DFT results

formula; symmetry; functional; remark; result
cesium manganese bromide (Cs2Mn3Br8); P-3m1, no. 164; r²SCAN+U; -; volume of the conventional unit cell (Z = 1) 527.0 Å³
intermetallic Y2ZnAl6; C2/m, no. 12; PET-MAD-S 1.6 (machine-learned potential); -; volume of the conventional unit cell (18 atoms) 342.1 Å³
yttrium scandium iron oxide (Y5ScFe2O2); Amm2, no. 38; PBEsol; doubtful; "volume of the conventional unit cell 363.7 Å³; number of atoms in the cell 20"
intermetallic CaLaPdAu; F-43m, no. 216; PBEsol; -; volume of the conventional unit cell (Z = 4) 374.2 Å³